VSe5 (Cmcm), at 600 K by r2SCAN+rVV10 => frequency below which heat is carried (50%) 53 cm-1, frequency below which heat is carried (90%) 117 cm-1
Ba12FeSi3S20 (Pm), temperature: 600 K by r2SCAN+rVV10 => frequency below which heat is carried (50%) 32 cm-1, frequency below which heat is carried (90%) 54 cm-1
CuCd2InS4 (I-42m), at 300 K by r²SCAN => frequency below which heat is carried (50%) 33 cm-1, frequency below which heat is carried (90%) 67 cm-1
Sr2CoN2 (I4/mmm), temperature: 300 K by r²SCAN => frequency below which heat is carried (50%) 88 cm-1, frequency below which heat is carried (90%) 151 cm-1
Li4Ga3Si3O12Br sodalite, temperature: 600 K by r²SCAN => frequency below which heat is carried (50%) 40 cm-1, frequency below which heat is carried (90%) 104 cm-1
Cu2ZnSnS4 (I-4), at 300 K by r²SCAN => frequency below which heat is carried (50%) 37 cm-1, frequency below which heat is carried (90%) 70 cm-1
LiFeSi2O6 (P21/c), at 600 K by r2SCAN+U => frequency below which heat is carried (50%) 87 cm-1, frequency below which heat is carried (90%) 665 cm-1
Ba2SnTe2S2 (P21/m), temperature: 600 K by r2SCAN+rVV10 => frequency below which heat is carried (50%) 25 cm-1, frequency below which heat is carried (90%) 94 cm-1